Simulation summary

Within DFT-HSE06, AlCrTi₂Ta₂O₁₂ in Cmmm is found to have a cell volume (36 atoms) of 376.6 Å³.
SrSe₂ in C2/c was studied in DFT-r2SCAN, where its cell volume equals 354.0 Å³ and its number of formula units Z equals 4.
Ti₆C₃N₂ in C2/m was studied in DFT-HSE06, where its cell volume equals 233.0 Å³ and its number of formula units Z equals 2.
Within r2SCAN+D3(BJ)-ATM, Rh₃Cu₇ in C2/m is found to have a cell volume (Z = 2) of 243.4 Å³ and a volume per atom of 12.17 Å³.
Within DFT-PBEsol, Fe6PtPdAg2 in P4mm is found to have a cell volume (10 atoms) of 132.8 Å³.
Within r2SCAN+rVV10, rhombohedral cesium tribromogermanate is found to have a cell volume (hexagonal axes) of 522.6 Å³ and a number of formula units Z of 3.
P₂TeO₇ in P2₁/c was studied in r2SCAN+rVV10, where its cell volume (Z = 4) equals 540.8 Å³ and its volume per atom equals 13.52 Å³.
LuBr₂Cl in P1 was studied in r2SCAN+rVV10, where its cell volume equals 250.2 Å³ and its number of formula units Z equals 2.
Hg₅ZnS₂Te₄ in P3m1 was studied in r2SCAN+SOC, where its cell volume (12 atoms) equals 369.0 Å³.
Within DFT-PBEsol, Cd2Zn3S3Se2 in Imm2 is found to have a cell volume of 450.9 Å³ and a number of atoms in the cell of 20.
Within DFT-r2SCAN, Y4LaAl5 in P4/mmm is found to have a cell volume of 242.3 Å³, a number of formula units Z of 1 and a volume per atom of 24.23 Å³.
Within DFT-r2SCAN, NbBe₂ in Fd3̄m is found to have a cell volume of 278.4 Å³ and a number of atoms in the cell of 24.
thallium arsenic selenide (Tl₃AsSe₃) in R3m was studied in DFT-PBEsol, where its cell volume (hexagonal axes, Z = 3) equals 581.4 Å³.
Zn₂HgTe₃ in Imm2 was studied in DFT-PBE, where its cell volume equals 381.0 Å³ and its number of formula units Z equals 2.
RuCo₃Si₈ in C2/m was studied in DFT-PBE, where its cell volume equals 323.6 Å³ and its number of atoms in the cell equals 24.
Sr₂BeO₃ in Cmce was studied in DFT-r2SCAN, where its cell volume equals 636.5 Å³ and its number of formula units Z equals 8.
Within PET-MAD-S 1.6 (machine-learned potential), In₄Al₃GaAs₄Sb₄ in R3m is found to have a cell volume (hexagonal axes) of 1384 Å³, a number of formula units Z of 3 and a volume per atom of 28.83 Å³.
Within AM05, MgZnO2 in P-4m2 is found to have a cell volume of 47.99 Å³, a number of formula units Z of 1 and a volume per atom of 12.00 Å³.
Y₂Pt₂Ni in Immm was studied in DFT-HSE06, where its cell volume equals 197.4 Å³, its number of atoms in the cell equals 10 and its volume per atom equals 19.74 Å³.
trirubidium arsenide (Rb₃As) in P6₃/mmc was studied in DFT-r2SCAN, where its cell volume equals 343.9 Å³ and its number of formula units Z equals 2.
Within DFT-PBEsol, Cd₄ZnSe₂Te₃ in R3m is found to have a cell volume (hexagonal axes) of 914.7 Å³ and a number of formula units Z of 3.
Within GFN1-xTB (tight binding), copper monoiodide (CuI) in P3m1 (remark: doubtful: it relaxed to a cell whose proportions differ from the given one's by over 8%) is found to have a cell volume of 353.8 Å³ and a number of formula units Z of 6.
Within DFT-PBEsol, Ir₂PtNiSi₄ in Pm is found to have a cell volume of 111.1 Å³ and a number of atoms in the cell of 8.
WFeSn in F4̄3m was studied in DFT-r2SCAN, where its cell volume (12 atoms) equals 199.6 Å³.